Simulation summary

Li3Zn2 in R-3m by r²SCAN -> real part ε_1 of the complex permittivity for 633 nm light -15, imaginary part of the dielectric function at 633 nm 7.2
Zr2CAs in P6_3/mmc by r²SCAN -> real part ε_1 of the complex permittivity for 633 nm light 7.9, imaginary part of the dielectric function at 633 nm 14
TiTaN2 in P4/mmm by r²SCAN -> real part ε_1 of the complex permittivity for 633 nm light -20, imaginary part of the dielectric function at 633 nm 4.0
MoFe2Ni in P4/mmm by r²SCAN -> real part ε_1 of the complex permittivity for 633 nm light 2.1, imaginary part of the dielectric function at 633 nm 47
Sc4Pd2ZnGa in R-3m by r²SCAN -> real part ε_1 of the complex permittivity for 633 nm light 0.33, imaginary part of the dielectric function at 633 nm 8.0
HfBeB in P-6m2 by r²SCAN -> real part ε_1 of the complex permittivity for 633 nm light -6.9, imaginary part of the dielectric function at 633 nm 13
Mg3AgIn in Pm-3m by r²SCAN -> real part ε_1 of the complex permittivity for 633 nm light -24, imaginary part of the dielectric function at 633 nm 21
Ta3Nb2Ru in Imma by r²SCAN -> real part ε_1 of the complex permittivity for 633 nm light -2.3, imaginary part of the dielectric function at 633 nm 25
ordered LaIn0.2Al0.8 in P4/mmm by r²SCAN -> real part ε_1 of the complex permittivity for 633 nm light -4.2, imaginary part of the dielectric function at 633 nm 20
ZrAu9 in C2/m by r²SCAN -> real part ε_1 of the complex permittivity for 633 nm light -6.0, imaginary part of the dielectric function at 633 nm 21
Ba2Sn2Sb2P in C2/m by r2SCAN+rVV10 -> real part ε_1 of the complex permittivity for 633 nm light 9.5, imaginary part of the dielectric function at 633 nm 13
Y2Cu2Ag in Cmmm by r²SCAN -> real part ε_1 of the complex permittivity for 633 nm light -7.7, imaginary part of the dielectric function at 633 nm 8.3
YTaIr2Al in I-4m2 by r²SCAN -> real part ε_1 of the complex permittivity for 633 nm light 3.8, imaginary part of the dielectric function at 633 nm 15
Ta5VSb2 in P-4m2 by r²SCAN -> real part ε_1 of the complex permittivity for 633 nm light 7.3, imaginary part of the dielectric function at 633 nm 28
Cu3Se2 in R3m by r²SCAN -> real part ε_1 of the complex permittivity for 633 nm light 4.8, imaginary part of the dielectric function at 633 nm 1.6
Mg6Pt2Au in P-3m1 by r²SCAN -> real part ε_1 of the complex permittivity for 633 nm light -16, imaginary part of the dielectric function at 633 nm 15
La3Zn2Ga3 in Cmcm by r²SCAN -> real part ε_1 of the complex permittivity for 633 nm light 2.2, imaginary part of the dielectric function at 633 nm 26
ordered IrGa0.2Al0.8 in P4/mmm by r²SCAN -> real part ε_1 of the complex permittivity for 633 nm light 2.2, imaginary part of the dielectric function at 633 nm 15
Ta3W in Immm by r²SCAN -> real part ε_1 of the complex permittivity for 633 nm light -0.21, imaginary part of the dielectric function at 633 nm 15
SrPdPtGe2 in I-4m2 by r²SCAN -> real part ε_1 of the complex permittivity for 633 nm light -2.1, imaginary part of the dielectric function at 633 nm 9.1
Ba2YO4 in I4/mmm by r²SCAN -> real part ε_1 of the complex permittivity for 633 nm light 0.85, imaginary part of the dielectric function at 633 nm 0.16
Li2Au5Cd in I4/mmm by r²SCAN -> real part ε_1 of the complex permittivity for 633 nm light -14, imaginary part of the dielectric function at 633 nm 5.7
MgPdCuIn in F-43m by r²SCAN -> real part ε_1 of the complex permittivity for 633 nm light -6.6, imaginary part of the dielectric function at 633 nm 2.3
RuRh2Pt2 in Immm by r²SCAN -> real part ε_1 of the complex permittivity for 633 nm light -33, imaginary part of the dielectric function at 633 nm 31
RhIr2 in P4/mmm by r²SCAN -> real part ε_1 of the complex permittivity for 633 nm light -28, imaginary part of the dielectric function at 633 nm 40
Sc3Pd5 in Cmmm by r²SCAN -> real part ε_1 of the complex permittivity for 633 nm light 2.5, imaginary part of the dielectric function at 633 nm 17
Sr2Pd4ZnGa3 in P-4m2 by r²SCAN -> real part ε_1 of the complex permittivity for 633 nm light -12, imaginary part of the dielectric function at 633 nm 11
Nb6MoRh in I4/mmm by r²SCAN -> real part ε_1 of the complex permittivity for 633 nm light -9.0, imaginary part of the dielectric function at 633 nm 29
Pt5As in C2/m by r²SCAN -> real part ε_1 of the complex permittivity for 633 nm light -7.0, imaginary part of the dielectric function at 633 nm 25
Pd3Au2Ge in Cmmm by r²SCAN -> real part ε_1 of the complex permittivity for 633 nm light -6.5, imaginary part of the dielectric function at 633 nm 16
Ti3IrN in Imma by r²SCAN -> real part ε_1 of the complex permittivity for 633 nm light 2.4, imaginary part of the dielectric function at 633 nm 17
NiAu5Zn6 in Immm by r²SCAN -> real part ε_1 of the complex permittivity for 633 nm light -11, imaginary part of the dielectric function at 633 nm 11